Calculated properties

## Cu2MgGeSe4 (space group I-42m)
HSE06 + spin-orbit coupling results
undoped Seebeck coefficient (a, 600 K): -587 μV/K
undoped Seebeck coefficient (a, 900 K): -348 μV/K
undoped Seebeck coefficient (c, 600 K): -657 μV/K
undoped Seebeck coefficient (c, 900 K): -390 μV/K

## K₂CeScS₄ (space group #10)
DFT-HSE06 results
calculated least direct gap: 2.52 eV

## KMgCoFe₃O₈ (space group #143)
DFT-HSE06 results
energy of formation: -1.71 eV per atom

## FeNi₂GeO₆ (space group #146), antimony incorporated on the germanium sublattice (Sb_Ge), 1 out of 4
DFT-HSE06 results
remark: doubtful: the cells may differ in a second way, such as a distortion that only some of them made, so their differences needn't come from the stated change
density of states within about 0.4 eV of the Fermi level: 0.001 states/eV per atom

## a-Al₂O₃–Zr₃Sr interface
r²SCAN with HSE06 band edges results
remark: a learned potential made the glass; doubtful
hole barrier: 5.076 eV

## V₂AlSb₃ (space group #115)
DFT-r2SCAN results
remark: The state that began with all its spins parallel has lost its moments, and lies 2.7 meV per spin above this order in r2SCAN, which is far less than parallel spins do in the model. So its spins don't follow the model, and none of these values can be relied on
Neel temperature: 89 K
mean field temperature: 114 K
magnon bandwidth: 141 meV
fastest magnon speed: 66 km/s

## Ta₃Sn (space group #65)
DFT-r2SCAN results
density of states within about 0.4 eV of the Fermi level: 0.662 states/eV per atom

## TmAgSe₂ (space group #19)
DFT-r2SCAN results
density: 7.48 g/cm³
energy above competing phases: 5 meV/atom
experiment: density = 7.35 g/cm³ (orthorhombic, AgErSe2 type, X-ray density)

## Zr₄NO (space group #65)
MS-B86bl results
density of states within about 0.4 eV of the Fermi level: 0.480 states/eV per atom

## alpha-aluminum hydride
r²SCAN+rVV10 results
energy of formation: -0.08 eV per atom
experiment: formation enthalpy = -11 kJ/mol (298 K, polymeric solid)

## ordered Mg₀.₂₅Hg₀.₂₅Zn₀.₅S (space group #121), lanthanum incorporated on the mercury sublattice (La_Hg)
DD-RSH-CAM results
remark: further charges may be stable
transition level above valence band (+1/-1): 3.20 eV
transition level below conduction band (+1/-1): 0.10 eV

## Li₂AgZn (space group #123), under an applied pressure of 6 GPa
DFT-HSE06 results
lowest optical phonon at the zone centre (negative if imaginary): 114.3 cm⁻¹

## MgCd2ZnTe4 (space group I-4), Mg vacancy
DFT-HSE06 results
remark: further charges may be stable
transition level above valence band (0/-2): 0.74 eV
transition level below conduction band (0/-2): 1.40 eV

## Al₅As₃S₃ (space group #25), sulfur interstitial (Sᵢ), under the most favorable growth conditions for the defect
r²SCAN with HSE06 band edges results
remark: further charges may be stable
formation energy with Fermi level in mid gap: 2.49 eV

## CoAgAl5 (space group R3m)
DFT-PBEsol results
volume: 15.0 Å³ per atom

## orthorhombic nickel monosilicide (space group #62), +3.6% [001]/[100] shear strain
DFT-HSE06 results
calculated band gap: 0.00 eV
experiment: unstrained NiSi (Pnma): band gap = 0 eV (metallic, no gap)